Simulation summary

1. BaCaCuO3 (Immm), random alloy: r2SCAN average sphere-integrated spin moment magnitude per Cu atom 0.44 μB
2. PtSrF6 (P-31c): r2SCAN Fröhlich coupling constant α for electrons 9.70, Fröhlich α (holes) 12.4, effective LO phonon energy ħω_LO 37 meV
3. 4H-GaSe: r²SCAN and r²SCAN+rVV10 refractive index n_⊥ for polarisation normal to c 2.719, refractive index n_c (E ∥ c) 2.384; vs expt.: GaSe (phase not stated): refractive index 2.98 (single crystal, at 694 nm, in the basal plane, 293 K), refractive index 2.767 (at 632.8 nm, along c)
4. F-43m BeSe(100) on P3121 Te(10-10): r²SCAN+rVV10 with HSE06 band edges ΔE_v (BeSe relative to Te) -0.31 eV, ΔE_c (BeSe relative to Te) 2.61 eV
5. RuLiF6 (R-3): PBEsol E_f -2.10 eV atom⁻¹
6. AlCuCsF6 (Pnma): r²SCAN+U mean atoms-in-molecules (AIM) basin volume for Cs 34.2 Å3, mean atoms-in-molecules (AIM) basin volume for Cu 8.8 Å3, mean atoms-in-molecules (AIM) basin volume for Al 3.0 Å3, mean atoms-in-molecules (AIM) basin volume for F 13.5 Å3
7. RuAg24Sb7O32(110) surface (C2): r2SCAN (remark: may be polar) surface energy σ 0.66 J/m2
8. Sn3SrO4 (P-62c): r²SCAN shifted to the HSE06 gap static refractive index n(0) 2.37, optical dielectric constant 5.61, real part of the complex refractive index at 589 nm 2.59, long-wavelength birefringence 0.082, refractive-index anisotropy at 589 nm 0.118, energy at which direct absorption first reaches 1 per micrometre 2.46 eV
9. AgCrTiS4 (P2/m): r2SCAN electric field gradient V_zz at Ag -3.29 ×10²¹ V/m², asymmetry parameter η of the Ag EFG tensor 0.49, electric field gradient V_zz at Cr 1.08 ×10²¹ V/m², asymmetry parameter η of the Cr EFG tensor 0.58, Cr quadrupolar coupling magnitude 3.92 MHz, highest NQR transition frequency for Cr 2.06 MHz
10. β-Si3N4 (P6_3/m), +3.38% shear strain between [0001] and [1-100]: HSE06+BSE E_b (lowest direct exciton) 0.439 eV, refractive index at 589 nm including excitonic effects 2.059; vs expt.: unstrained Si3N4 (β, P63/m): refractive index 2.05 (at 589 nm, least principal value); unstrained Si3N4 (γ (spinel type), Fd-3m): exciton binding energy 0.6 eV
11. Ba2Ag2SeS2 (C2/m): r²SCAN and r²SCAN+rVV10 wavenumber of the highest-lying longitudinal polar phonon 277 cm⁻¹
12. AlIn3As3Sb (R3m): HSE06 V/N 28.6 Å³/atom
13. InSr5Se6 (C2/m): HSE06 largest magnitude of the magnetisation integrated over one In-centred atomic sphere 0.30 μB
14. Ga4Ru2Sc3 (C2/m): r2SCAN CIELAB lightness L* 77, a* 2, CIELAB b* 2, colour coordinate C* (CIELAB) 3
15. MgRaS2 (Pmmn): r²SCAN+rVV10 E_f -2.00 eV atom⁻¹
16. Ir2Si3 (C2/m): r2SCAN E_f -0.61 eV atom⁻¹